Calculated properties

Formula	Space group	Theory	Result
lithium orthozirconate	No. 63	r²SCAN	conventional cell volume (36 atoms) 380.5 Å³; volume per atom 10.57 Å³
Sr2GaNbO6	P4/mmm	SevenNet-l3i5 (machine-learned potential)	unit cell volume (Z = 1) 129.8 Å³; volume per atom 12.98 Å³